Computed values

compound	symmetry	case	method	remark	result
non-crystalline S0.85In0.15	-	-	r²SCAN+rVV10	a learned potential made the glass; its conductivities tend to be high	Cahill minimum lattice thermal conductivity at 300 K 0.33 W m-1 K-1; Cahill–Pohl κ_min in the high-temperature limit 0.34 W m-1 K-1; longitudinal speed of sound 2.65 km/s; transverse sound velocity 1.40 km/s
Sc4Pd9Al24	P-1	-	r2SCAN	-	Sc 3d partial density of states at the Fermi level per eV per Sc atom 0.57; Pd 4d partial density of states at the Fermi level per eV per Pd atom 0.086; Al 3p partial density of states at the Fermi level per eV per Al atom 0.16
Bi2PoO4Se	P4/mmm	-	r²SCAN shifted to the HSE06 gap	-	ordinary index n_o at 589 nm (E ⊥ c) 3.88; index of refraction for c-polarized light (589 nm) 3.28
Co2P3O10	P-1	-	HSE06	-	max. abs. magnetic moment per Co atom (within atomic spheres) 3.01 Bohr magnetons; max. abs. magnetic moment per O atom (within atomic spheres) 0.16 Bohr magnetons
ZrTa2Tc3	P4/mmm	-	r2SCAN	-	imaginary part of the dielectric constant due to interband transitions at 3 eV 31; imaginary part of the dielectric constant due to interband transitions at 5 eV 17
SrPd2SnAs	P4/nmm	neutral Sn vacancy, 30-atom cell	PBEsol	doubtful: it relaxed to a cell whose proportions differ from the given one's by over 8%	density of states within about 0.4 eV of the Fermi energy 0.457 states/eV per atom
HgInAsSe	R3m	-	HSE06	-	V/N 29.0 Å3/atom
CrRh2Ir	Ama2	Mössbauer hyperfine parameters of 193Ir	r2SCAN	-	Ir Mössbauer isomer shift with respect to iridium metal 0.91 mm/s
V4CTe5	C2/m	-	r²SCAN+rVV10	-	V 3d electron count per atom (filled states) 3.9; occupied V 3d band center relative to the Fermi level -2.22 eV; C 2p electron count per atom (filled states) 3.4; occupied C 2p band center relative to the Fermi level -4.25 eV; Te 5s electron count per atom (filled states) 1.8; occupied Te 5s band center relative to the Fermi level -11.47 eV
yttrium thiophosphate	P21/c	-	r²SCAN+rVV10	-	Pugh's ratio B/G 1.95; longitudinal sound velocity 3.73 km/s; speed of sound (transverse waves) 2.06 km/s; v_m 2.30 km/s; Debye temp. 238 K; amorphous limit of the lattice thermal conductivity 0.53 W m-1 K-1
K2TlUCl6	C2/m	-	r²SCAN+U	-	electron effective mass for density of states calculations 1.8 m_0; effective density of states in the conduction band at 300 K 5.8e+19 per cm³; splitting between the lowest CB and the next like-spin CB 0.07 eV; ΔE from CBM to opposite-spin CBM 0.20 eV; effective mass of holes 40 m_0; density of states effective mass of holes 9.7 m_0
Cs2ZrI2Br4	I4/mmm	-	r²SCAN+rVV10	-	Cs 5p electron count per atom (filled states) 6.0; centroid of the occupied Cs 5p PDOS (E_VBM = 0) -7.08 eV; Zr 4d electron count per atom (filled states) 2.5; I 5p electron count per atom (filled states) 5.4; centroid of the occupied I 5p PDOS (E_VBM = 0) -1.09 eV; Br 4p electron count per atom (filled states) 5.5